Simulation summary

When EuBiO2(NO3) in #8 is calculated with r2SCAN, the magnetisation μ0M is 0.73 T and the spin polarisation at the Fermi level is 100 %.

We ran r2SCAN on Nb3VO8 in #8 and found that its magnetisation μ0M is 0.22 T and its spin polarisation at the Fermi level is 60 %.

We ran r2SCAN on Sc3Rh2 in #123 and found that its magnetisation μ0M is 0.14 T and its spin polarisation at the Fermi level is 33 %.

We ran r2SCAN+U on LaCoRuO6 in #149 and found that its magnetisation μ0M is 0.21 T and its spin polarisation at the Fermi level is 100 %.

We ran r2SCAN on Tl2AgPdF6 in #87 and found that its magnetisation μ0M is 0.072 T and its spin polarisation at the Fermi level is 100 %.

When LaMg2InGe in #107 is calculated with r2SCAN, the magnetisation μ0M is 0.038 T and the spin polarisation at the Fermi level is 0.0 %.

When PuPdPH in #187 is calculated with r2SCAN, the magnetisation μ0M is 0.024 T and the spin polarisation at the Fermi level is -16 %.

When FeCo2Pt3 in #65 is calculated with r2SCAN, the magnetisation μ0M is 1.23 T and the spin polarisation at the Fermi level is -49 %.

When NiAsSe in #14 is calculated with r2SCAN, the magnetisation μ0M is 0.038 T and the spin polarisation at the Fermi level is -8 %.

We ran r2SCAN+rVV10 on C8H10MnN12 in #2 and found that its magnetisation μ0M is 0.19 T.

When Ag3WCl8 in #21 is calculated with r2SCAN+U+rVV10, the magnetisation μ0M is 0.038 T.

We ran r2SCAN on Sc2CoCu in #123 and found that its magnetisation μ0M is 0.12 T and its spin polarisation at the Fermi level is 4 %.